With r²SCAN+rVV10, we obtain for Ag3Sn (001) (Pmmn)/La (100) (Fm-3m) an ideal work of separation (W_sep) of 2.04 J/m2, a shortest film–substrate distance of 3.03 Å and a contact potential difference Φ(Ag3Sn) − Φ(La) of 1.59 eV. Calculations on tetragonal LaNb4O6 in No. 123 with DFT-r2SCAN yield a real part of the dielectric function at 633 nm of 5.4 and an imaginary part of the dielectric function at 633 nm of 15. Calculations on tetragonal Sc2ZrGaC in No. 123 (on the lattice of Sc2TiGaC) with SCAN yield a calculated band gap E_g of 0.00 eV. With DFT-r2SCAN, we obtain for MgSn2O3 in Pnma a hole eff. mass (c direction) of 0.33 m_0, an a-axis hole mass m_h,a of 0.87 m_0 and a hole effective mass along b of 3.1 m_0. With DFT-r2SCAN, we obtain for tetragonal Zr3Ni4Bi2Sb2 in No. 121 a formation enthalpy of -0.60 eV atom⁻¹. With r²SCAN+U+rVV10, we obtain for monoclinic Bi2NiF8 in No. 12 a bulk modulus of 62 GPa. With DFT-r2SCAN, we obtain for hexagonal SrLaGa4 in No. 191 a V_zz at the Sr nucleus of -0.76 ×10²¹ V/m², an EFG asymmetry parameter η at the Sr site of 0.00, an absolute value of the nuclear quadrupole coupling constant of strontium of 5.57 MHz, a frequency of the uppermost Sr NQR line of 0.929 MHz, a V_zz at the La nucleus of 5.57 ×10²¹ V/m² and an EFG asymmetry parameter η at the La site of 0.00. With r²SCAN+D3(BJ), we obtain for triclinic C8H8OS2 in No. 2 (+1.5% biaxial strain in the (001) plane, other dimensions held) a calculated band gap E_g of 2.19 eV. With DFT-PBEsol, we obtain for a film with its surfaces parallel to the (001) planes of Nb2Co7 (about 12 Å thick, with Cu for the outermost Co) a calculated band gap E_g of 0.00 eV. Calculations on orthorhombic Ba2ZnSnSe5 in No. 36 with r²SCAN+rVV10 yield an average QTAIM charge of Ba of 1.45 e, an average QTAIM charge of Zn of 0.78 e, an average QTAIM charge of Sn of 1.36 e and an average QTAIM charge of Se of -1.01 e. Calculations on monoclinic NiFe2Se4 in No. 12 with DFT-r2SCAN yield a net spin moment of 0.66 μB/atom. With DFT-HSE06, we obtain for trigonal Cu2PdTe6 in No. 162 a calculated band gap E_g of 0.00 eV. With DFT-r2SCAN, we obtain for cubic Rh7Te in No. 225 a V_zz at the Te nucleus of 0.00 ×10²¹ V/m². Calculations on hexagonal NdPdAs in No. 194 with DFT-r2SCAN yield a first-neighbor distance r(Pd–As) of 2.51 Å and a first-neighbor distance r(Nd–Pd) of 3.19 Å. Calculations on S migration by the interstitial mechanism in BiSbS3 in Pnma (path: the easiest) with HSE06 on a learned potential's paths yield a diffusion barrier of 0.71 eV. When the interface of GaAs with Ga0.5Al0.5As is measured, the valence band offset is 210 meV (in size, deduced from two-dimensional hole gas at modulation-doped heterojunction). With r²SCAN+rVV10, we obtain for F-43m GaAs(100) on P-4m2 AlGaAs2(001) [zincblende (100)], fit 4 (remark: not checked against measurements) a valence band discontinuity ΔE_v (positive if higher in GaAs) of 0.25 eV and a conduction band discontinuity ΔE_c (positive if higher in GaAs) of -0.20 eV.